{"formula": "RbOsO3", "sg": "Pn-3", "xc": "r²SCAN", "unit cell volume [Å³]": 852.6, "number of formula units Z": 12}
{"formula": "ZrPdAuIn", "sg": "F-43m", "xc": "r²SCAN", "unit cell volume (Z = 4) [Å³]": 297.3}
{"formula": "Ba3CaTi4O12", "sg": "Cm", "xc": "r²SCAN", "unit cell volume (40 atoms) [Å³]": 509.6}
{"formula": "γ-Bi2WO6", "xc": "PBE+U", "unit cell volume (36 atoms) [Å³]": 525.6}
{"formula": "KLa2Te3", "sg": "P-3m1", "xc": "r2SCAN+rVV10", "unit cell volume (6 atoms) [Å³]": 219.5}
{"formula": "Ba3Si6O9N4", "sg": "P3", "xc": "HSE", "unit cell volume (22 atoms) [Å³]": 310.9}
{"formula": "In2C3P6", "sg": "Cmmm", "xc": "MS0", "unit cell volume (22 atoms) [Å³]": 463.5, "volume per atom [Å³]": 21.07}
{"formula": "KIO3", "sg": "Pmn2_1", "xc": "r²SCAN", "unit cell volume (Z = 2) [Å³]": 177.9}
{"formula": "Pd5Au4In", "sg": "P4/mmm", "xc": "r²SCAN", "unit cell volume [Å³]": 164.6, "number of formula units Z": 1}
{"formula": "NaYS2", "sg": "R-3m", "xc": "PET-OMAD-S (machine-learned potential)", "unit cell volume (hexagonal axes, Z = 3) [Å³]": 265.1}
{"formula": "Pt3Au2CuSn6", "sg": "P-3m1", "xc": "revPBE", "unit cell volume [Å³]": 264.4, "number of atoms in the cell": 12}
{"formula": "CaLaPdAu", "sg": "Amm2", "xc": "GGA-PBEsol", "unit cell volume [Å³]": 196.2, "number of formula units Z": 2}
{"formula": "CdMnOF2", "sg": "Cc", "xc": "r2SCAN+U", "unit cell volume [Å³]": 267.6, "number of formula units Z": 4}
{"formula": "B2 MgLa", "xc": "GGA-PBEsol", "unit cell volume (Z = 1) [Å³]": 59.68}
{"formula": "Sr2GaP2O8F2", "sg": "P21/c", "xc": "PET-OMAD-S+D3(BJ) (machine-learned potential)", "unit cell volume (60 atoms) [Å³]": 747.7, "volume per atom [Å³]": 12.46}
{"formula": "C40 NbSi2", "sg": "P6222", "xc": "PET-OMat-S (machine-learned potential)", "unit cell volume [Å³]": 133.2, "number of formula units Z": 3}
{"formula": "Co3RuPd4Si4", "sg": "I-42m", "xc": "HSE12s", "remark": "doubtful: the cell isn't fully relaxed", "unit cell volume (Z = 2) [Å³]": 325.6}
{"formula": "Al3InN4", "sg": "P3m1", "xc": "PBE+D3(BJ)", "unit cell volume [Å³]": 93.53, "number of formula units Z": 1}
{"formula": "Ca6CoNiTi2O12", "sg": "R32", "xc": "rigid-ion Morse (force field)", "unit cell volume (hexagonal axes, Z = 3) [Å³]": 802.0}
{"formula": "Ag16In7Ga8MoTe16Se16", "sg": "P2", "xc": "r2SCAN+rVV10", "unit cell volume (64 atoms) [Å³]": 1832, "volume per atom [Å³]": 28.63}
{"formula": "Al2TeSBr2", "sg": "P-1", "xc": "SCAN+rVV10", "unit cell volume (Z = 2) [Å³]": 354.7}
{"formula": "HfReSi", "sg": "P-62m", "xc": "r²SCAN", "unit cell volume [Å³]": 140.7, "number of formula units Z": 3, "volume per atom [Å³]": 15.63}
{"formula": "VSeS", "sg": "R-3m", "xc": "rev-vdW-DF2", "unit cell volume (hexagonal axes, Z = 6) [Å³]": 333.1}
{"formula": "Li3Cu3Nb2S8", "sg": "I2_13", "xc": "r²SCAN", "unit cell volume (Z = 4) [Å³]": 1505}